Simulation summary

Compound; Symmetry; Case; Method; Remark; Result
Mn4Co2GeSi; P-4m2; -; r²SCAN; -; "unscreened plasma energy of free electrons 2.27 eV; lowest plasmon 18.62 eV; sunlight absorbed by an opaque piece 44 %; daylight through a 10 nm film 17 %; width of hyperbolic range 0.00 eV; mean interband ε2 from 800 to 2500 nm 32"
interface of CdMgTe (75% Cd) with InSb, (110) orientation, at the in-plane lattice constant of In0.75Al0.25Sb; -; -; HSE06 + SOC; -; "hole barrier from the first layer into the second -0.960 eV; calculated first layer's gap 1.66 eV"
triclinic C10H14O5; P-1; -; r2SCAN+rVV10; -; "electron mass (at 6° from the normal to the bc plane) 2.0 m_e; electron mass (at 6° from [011]) 5.5 m_e; electron mass (at 32° from the normal to the ac plane) 8.1 m_e"
trigonal Hf2N; P-3m1; -; SevenNet-0 (machine-learned potential); -; volume 15.4 Å³ per atom
monoclinic HfO2; -; carbon replacing oxygen (C_O), 4e (0.43, 0.17, 0.66), under optimal growth conditions for forming this defect; r2SCAN with HSE06 band edges; -; "formation energy with Fermi level at valence band top (charge +4) -5.82 eV; formation energy with Fermi level at valence band top (charge +3) -3.64 eV; formation energy with Fermi level at valence band top (charge +1) 1.83 eV; formation energy with Fermi level at valence band top (charge -1) 7.75 eV"
MgIn2F8; C2/m; -; r²SCAN; -; "rms displacement along one axis at 0 K (Mg) 0.050 Å; rms displacement along one axis at 0 K (In) 0.035 Å; rms displacement along one axis at 0 K (F) 0.063 Å"
SrCaBr4; P2/m; -; r2SCAN+rVV10; -; "hole density of states mass 1.3 m_e; effective density of valence states at 300 K 3.7e+19 per cm³; distance to the next valence band 0.33 eV"
TiNbC2; R-3m; -; r²SCAN; metallic, and in good metals electrons carry most of the heat; "electronic thermal conductivity by Wiedemann Franz at 300 K 38 W/(m K); bulk over shear modulus 1.36; longitudinal sound speed 9.43 km/s; transverse sound speed 5.74 km/s; mean sound speed 6.34 km/s; Debye temperature 856 K; minimum lattice thermal conductivity 2.4 W/(m K)"
monoclinic Sr3MoO6; C2/m; conduction electrons; r2SCAN + SOC; -; "Seebeck coefficient at 300 K (doping 1e+18 per cm³) -539 μV/K; Seebeck coefficient at 300 K (doping 1e+19 per cm³) -344 μV/K; Seebeck coefficient at 300 K (doping 1e+20 per cm³) -170 μV/K; Seebeck coefficient at 300 K (doping 1e+21 per cm³) -87 μV/K"
orthorhombic Cu2CdSiSe2Te2; Fmm2; -; r²SCAN; -; volume 25.1 Å³ per atom
monoclinic CaMg(AsO4)F; C2/c; interstitial hydrogen atom (H_i); HSE; -; "transition level above valence band (+1/-1) 4.53 eV; transition level below conduction band (+1/-1) 1.79 eV"
monoclinic CaCrO3; C2/c; -; r2SCAN+U; -; "electrons per atom (filled shells, Cr 3d) 4.0; band centre from the valence band top (filled shells, Cr 3d) -3.62 eV; electrons per atom (filled shells, O 2p) 5.0; band centre from the valence band top (filled shells, O 2p) -3.25 eV"
tetragonal Ca2La2CuTi3O12; P4/mmm; -; r²SCAN; -; electron mass (in the ab plane) 0.43 m_e
cubic Au2ZnGe; Fm-3m; -; rev-vdW-DF2; -; "density of states within about 0.2 eV of the Fermi level 0.429 states/eV per atom; mean Fermi velocity 9.731 10⁵ m/s"
Y8Cu; P-62m; -; r²SCAN; -; volume 30.5 Å³ per atom
tetragonal BaAg6Se4; I4/mmm; -; r²SCAN; -; "sunlight absorbed by an opaque piece 70 %; daylight through a 10 nm film 48 %; width of hyperbolic range 0.00 eV; mean interband ε2 from 800 to 2500 nm 4.0"
trigonal SrYNi2As2; P-3m1; -; r²SCAN; metallic, and in good metals electrons carry most of the heat; "bulk over shear modulus 1.91; longitudinal sound speed 5.03 km/s; transverse sound speed 2.79 km/s; mean sound speed 3.11 km/s; Debye temperature 342 K; minimum lattice thermal conductivity 0.81 W/(m K)"
ZnGa2O4; Imma; interstitial Zn; r2SCAN with HSE06 band edges; further charges may be stable; "transition level above valence band (+2/+1) 3.25 eV; transition level below conduction band (+2/+1) 0.11 eV; transition level above valence band (+1/0) 3.34 eV; transition level below conduction band (+1/0) 0.03 eV"
cubic AlP; -; interstitial phosphorus (P_i); HSE; -; "zero phonon line (hole capture at charge 0) 1.39 eV; relaxation energy (hole capture at charge 0) 0.86 eV; mean phonon energy (hole capture at charge 0) 23 meV; lower bound on the Huang Rhys factor (hole capture at charge 0) 38.1; classical barrier to nonradiative capture (hole capture at charge 0) 0.08 eV; emission peak if radiative (hole capture at charge 0) 0.53 eV"
hexagonal Ta7B2C6; P6_3/mmc; -; r²SCAN; -; net magnetic moment 0.00 μB per atom
triclinic As2Te2S; P-1; at 600 kelvin; r2SCAN+rVV10; -; "median free path (heat carriers) 8.3 nm; median speed (heat carriers) 1.4 km/s; median lifetime (heat carriers) 5.7 ps"
Ir2Si; Pnma; at 300 K; r²SCAN; "metallic, and in good metals electrons carry most of the heat; the lattice part leaves out scattering by electrons, so may be too high"; "electronic thermal conductivity by Wiedemann Franz at 300 K 16 W/(m K); lattice thermal conductivity (a) 5.9 W/(m K); lattice thermal conductivity (b) 7.7 W/(m K); lattice thermal conductivity (c) 4.0 W/(m K)"
monoclinic Cu2TiSe3; C2/m; at 300 kelvin; r²SCAN; -; "cubic forces at classical thermal displacements percent of harmonic 21; four phonon percent of heat carrying phonons scattering 9; tunnelling percent of conductivity 7"
hexagonal TmMn6Sn6; P6/mmm; -; PBEsol+DMFT at 600 K with a fixed double counting; "4f levels left out; 4f moments left out"; "magnetic ions' share of the states at the poorer edge of the gap by DMFT, taken as 0 if there is no gap or a wide band sets it 0.00 %; mean lasting moment of the Mn atoms by DMFT 3.05 μB"
monoclinic ordered Mg0.5Cd0.5O; Cm; p-type carriers; HSE06 + SOC; -; "Seebeck coefficient at 900 K (doping 1e+18 per cm³) 785 μV/K; Seebeck coefficient at 900 K (doping 1e+19 per cm³) 586 μV/K; Seebeck coefficient at 900 K (doping 1e+20 per cm³) 388 μV/K; Seebeck coefficient at 900 K (doping 1e+21 per cm³) 193 μV/K"
orthorhombic BaLu2O4; Pnma; interstitial lutetium (Lu_i), defect formation energy minimized over growth conditions; r2SCAN with HSE06 band edges; further charges may be stable; formation energy with Fermi level at valence band top (charge +3) -5.34 eV
ZnIr2Te4; Fd-3m; at 600 K; r2SCAN+rVV10; -; "frequency below which heat is carried (50%) 36 cm-1; frequency below which heat is carried (90%) 95 cm-1"
rhombohedral BaZn3V2O8(OH)2; R-3m; vanadium vacancy (Vac_V); r2SCAN with HSE06 band edges; By its imaginary polar vibration the perfect crystal would distort at 0 K, and these numbers are for the undistorted form; "unpaired electrons (charge +2) 1; unpaired electrons (charge +1) 0.00; unpaired electrons (charge -1) 0.00; unpaired electrons (charge -2) 1; unpaired electrons (charge -3) 0.00"
α-quartz SiO2; -; hafnium-vacancy pair (Hf_Si–V_O); r²SCAN; Hf_Si–v_O(+2) may not be converged; transition level above valence band (+2/0) 2.40 eV
trigonal KLiBeTe2; P3m1; -; vdW-DF3-opt2; -; lowest optical phonon at the zone centre (negative if imaginary) 57.57 cm⁻¹
rhombohedral BaGa2B2O7; R32; -; HSE06+BSE; -; "binding energy of the lowest direct exciton 1.378 eV; energy of the lowest bright exciton 4.396 eV; refractive index at 589 nm with excitons 1.694"
tetragonal CsTlPbBi2; I-4m2; -; r2SCAN+rVV10; -; "field gradient Vzz (Cs) 3.88 ×10²¹ V/m²; field gradient's asymmetry (Cs) 0.00; quadrupole coupling size (Cs) 0.322 MHz; highest NQR line (Cs) 0.069 MHz; field gradient Vzz (Tl) -1.96 ×10²¹ V/m²; field gradient's asymmetry (Tl) 0.00"